First-principles data

When Zr₁₀Sb₇ in P-31m, trigonal is calculated with r²SCAN, the net magnetic moment is 0.00 μB/atom.